## Nd3B2N4 [Immm], (110) surface
DFT (r2SCAN) results
work function Φ: 2.46 eV

## tetragonal Ag4RuSc5 [No. 123]
DFT (r2SCAN) results
G-modulus: 38.4 GPa
modulus of elasticity in tension: 102 GPa
Poisson's coefficient ν: 0.33
ρ_calc: 6.57 g cm⁻³
modulus of hydrostatic compression: 97.9 GPa
A^U: 0.24

## tetragonal NZr2 [No. 136]
DFT-PBEsol results
remark: without LO-TO splitting
highest-frequency Γ mode without LO–TO splitting: 554 cm^-1

## trigonal Mg2O4Si [No. 164], Li substituting for Mg, 3f site at (0.5, 0, 0.5), at the chemical potential limit giving the lowest defect formation energy
r2SCAN with HSE06 band edges results
remark: further charges may be stable
formation energy (EF = Eg/2): 0.04 eV